DFT results

Q: What does r2SCAN meta-GGA give for Li4Cu2GaGe in P-4m2?
A: The C_abs/V of a small sphere in water (400–700 nm) is 47 μm²/μm³ and the C_abs/V of a small sphere in water (700–1350 nm) is 1.7 μm²/μm³.

Task: estimate the r2SCAN meta-GGA result for Mg4RhAu2 in R-3m.
Answer: C_abs/V of a small sphere in water (400–700 nm) 20 μm²/μm³ and C_abs/V of a small sphere in water (700–1350 nm) 5.2 μm²/μm³